First-principles data

fcc Ag by AM05 -> mean magnitude of the group velocity on the Fermi surface 14.15 10⁵ m/s, polarization-averaged intraband plasma energy 9.217 eV, (ρλ)_avg over directions 8.343 10⁻¹⁶ Ω m²; vs lab value: plasma energy = 9.1 eV (Drude, interband term separate)
L12 Pd3Ti, uniaxial strain ∥ [001]: +1.6% by PBEsol -> mean magnitude of the group velocity on the Fermi surface 2.526 10⁵ m/s, polarization-averaged intraband plasma energy 2.613 eV, intraband plasma frequency ωp (E ∥ ab) 2.575 eV, Drude ħω_p (c-axis component) 2.688 eV, (ρλ)_avg over directions 32.12 10⁻¹⁶ Ω m², resistivity–mean free path product in the basal plane 32.31 10⁻¹⁶ Ω m²
hexagonal Cu2NbTi in P-6m2 by PBEsol (remark: doubtful) -> mean magnitude of the group velocity on the Fermi surface 2.720 10⁵ m/s
α-Ca, at a pressure of 3 GPa by r²SCAN+D3(BJ) -> mean magnitude of the group velocity on the Fermi surface 3.836 10⁵ m/s
cubic BiIn2 in Fm-3m, lattice parameters set to AuIn2 values by WC -> mean magnitude of the group velocity on the Fermi surface 7.923 10⁵ m/s
hcp Mg in P63/mmc, +1.5% biaxial strain in the (10-10) plane by PBE (remark: doubtful) -> mean magnitude of the group velocity on the Fermi surface 9.642 10⁵ m/s, strain energy 0.648 meV per atom
tetragonal AlTi in I41/amd by rev-vdW-DF2 -> mean magnitude of the group velocity on the Fermi surface 2.864 10⁵ m/s
ZrS in P4/nmm, +6.75% shear strain between [100] and [001] by PBEsol (remark: doubtful) -> mean magnitude of the group velocity on the Fermi surface 5.078 10⁵ m/s
alpha-Hf by PBEsol (remark: doubtful) -> mean magnitude of the group velocity on the Fermi surface 3.696 10⁵ m/s
LaIn3 in Pm-3m, +4.5% uniaxial strain along [110] by PBEsol (remark: doubtful) -> mean magnitude of the group velocity on the Fermi surface 5.721 10⁵ m/s, strain energy 12.56 meV per atom
hexagonal HfN2Ti in P-6m2, lattice parameters set to HfZrN2 values by r²SCAN (remark: doubtful) -> mean magnitude of the group velocity on the Fermi surface 3.559 10⁵ m/s
orthorhombic AgAl3 in Cmmm, lattice parameters set to CuAl3 values by LDA (remark: doubtful) -> mean magnitude of the group velocity on the Fermi surface 10.09 10⁵ m/s
AuCu3-type In3Sc by r²SCAN (remark: doubtful) -> mean magnitude of the group velocity on the Fermi surface 6.138 10⁵ m/s
AlCu3 in Pmmm, on the lattice of NiCu3 by r²SCAN (remark: doubtful) -> mean magnitude of the group velocity on the Fermi surface 10.18 10⁵ m/s
hexagonal LaS in P63/mmc by LDA -> mean magnitude of the group velocity on the Fermi surface 3.814 10⁵ m/s
trigonal AuInPd2 in P-3m1, lattice parameters set to AuAg2In values by LAK (remark: doubtful) -> mean magnitude of the group velocity on the Fermi surface 6.346 10⁵ m/s
rhombohedral CaO2Pt in R-3m by PBEsol (remark: doubtful) -> mean magnitude of the group velocity on the Fermi surface 1.853 10⁵ m/s
NiAl3 in P-6m2 by LDA (remark: doubtful) -> mean magnitude of the group velocity on the Fermi surface 5.863 10⁵ m/s
hcp Re in P63/mmc, +1.2% biaxial strain in the (0001) plane by PBEsol (remark: doubtful) -> mean magnitude of the group velocity on the Fermi surface 4.747 10⁵ m/s
SiPt in Pmma by PBEsol (remark: doubtful) -> mean magnitude of the group velocity on the Fermi surface 6.479 10⁵ m/s
tetragonal AgCu2Ni in P4/mmm, lattice parameters set to NiCu2Zn values by LDA (remark: doubtful) -> mean magnitude of the group velocity on the Fermi surface 5.865 10⁵ m/s
Ba-I, at a pressure of 4.5 GPa by PBE -> mean magnitude of the group velocity on the Fermi surface 4.678 10⁵ m/s, polarization-averaged intraband plasma energy 4.263 eV, (ρλ)_avg over directions 14.61 10⁻¹⁶ Ω m²
L12 Au3Cu by r²SCAN -> mean magnitude of the group velocity on the Fermi surface 9.603 10⁵ m/s
tetragonal Au2FeNi in P4/mmm by PBE (remark: not the ground state) -> mean magnitude of the group velocity on the Fermi surface 2.327 10⁵ m/s, spin polarization around the Fermi energy -74.94 %, max. atomic spin moment ms 3.116 μ_B